Gd6WO12 in R-3
functional: r2SCAN
maximum local magnetic moment: 6.83 Bohr magnetons
μ_0M_s: 0.00 T
min(E_non-FM) − EFM: -5 meV per magnetic atom

rock-salt manganous oxide
functional: HSE06
maximum local magnetic moment: 4.25 Bohr magnetons
μ_0M_s: 0.00 T
min(E_non-FM) − EFM: -89 meV per magnetic atom
experimental value: ordered moment = 4.79 μB (for Mn)

Na2LaFe3O9 in P-3m1
functional: r2SCAN
maximum local magnetic moment: 3.03 Bohr magnetons
μ_0M_s: 0.81 T
absolute spin polarisation at the Fermi level: 26 %
min(E_non-FM) − EFM: 62.7 meV per magnetic atom

MgCo4P in R3m
functional: r2SCAN
maximum local magnetic moment: 1.90 Bohr magnetons
μ_0M_s: 0.92 T
absolute spin polarisation at the Fermi level: 43 %
min(E_non-FM) − EFM: 68 meV per magnetic atom